Au₃In (#194) by r²SCAN => formation energy from the elements -0.13 eV atom⁻¹